Simulation summary

compound  space group  case  experimental value  method  remark  mean linear thermal expansion coefficient at 300 K [10⁻⁶/K]
BC8 elemental silicon  -  under 2 GPa  Si (diamond cubic, Fd-3m) at ambient pressure: linear thermal expansion coefficient = 2.5 10⁻⁶/K (298 K)  DFT (r2SCAN)  doubtful: two programs disagree under PBEsol  2.084
GeSiS4  I-4, no. 82  -  -  DFT-PBEsol  doubtful: two programs disagree under PBEsol  12.17